Crystal	Space group	Method	Result
ordered ZnS0.8Te0.2	Imm2	Stillinger-Weber (force field)	unit cell volume 433.9 Å³; number of atoms in the cell 20; volume per atom 21.69 Å³
AlBN2	Pmn21	LAK	unit cell volume (8 atoms) 64.86 Å³; volume per atom 8.108 Å³
Na2Al2Si3O10	P-1	r2SCAN	unit cell volume 687.5 Å³; number of atoms in the cell 68
Na6OTe2	P-3m1	HSE06	unit cell volume (9 atoms) 209.8 Å³
TaCrB4	P6/mmm	PBEsol	unit cell volume 49.66 Å³; number of atoms in the cell 6; volume per atom 8.277 Å³
Tl2SBr6	Fm-3m	LC-ωPBE	unit cell volume (Z = 4) 1091 Å³
C6H4ClNO2	P-1	r²SCAN+D3(BJ)	unit cell volume 302.1 Å³; number of formula units Z 2; volume per atom 10.79 Å³
HoPaSi2O8	I-4m2	r2SCAN	unit cell volume (Z = 2) 292.8 Å³
Ge2AsTe4	C2/m	r²SCAN+rVV10	unit cell volume 392.1 Å³; number of atoms in the cell 14
cubic spinel Zn2GeO4	Fd-3m	r2SCAN	unit cell volume (Z = 8) 577.9 Å³; volume per atom 10.32 Å³
Ti2Ge	Fd-3m	PBEsol	unit cell volume (48 atoms) 837.0 Å³; volume per atom 17.44 Å³
Ta3Nb2Mo2	R-3m	r2SCAN	unit cell volume (hexagonal axes) 362.5 Å³; number of atoms in the cell 21
Re3B	Cmcm	PBEsol	unit cell volume (16 atoms) 195.3 Å³
ordered Cs0.5Rb0.5F	P4/mmm	PET-MAD-S 1.6+D3(BJ) (machine-learned potential)	unit cell volume (4 atoms) 85.74 Å³
cesium hexafluoromanganate(IV)	Fm-3m	PBE	unit cell volume 769.7 Å³; number of atoms in the cell 36
ordered Sr0.5Ca0.5O	P-4m2	r2SCAN	unit cell volume (4 atoms) 78.56 Å³